## Li2SrNi2P2 [R-3m, #166]
r2SCAN results
remark: the magnetic order is undecided
net magnetization: 0.06 μ_B/atom

## YSc2Ga2N5 [R-3m], on the lattice of YSc2In2N5
PBEsol results
lowest zone-centre optic mode frequency (negative when imaginary): 15.07 cm⁻¹
average ε∞: 10.01
isotropically averaged refractive index n(λ → ∞): 3.164

## YNi2B2 [I4/mmm, #139]
LDA results
enthalpy of formation: -0.51 eV/atom

## LaGaAl [P-6m2]
linear response in PBEsol results
λep: 0.52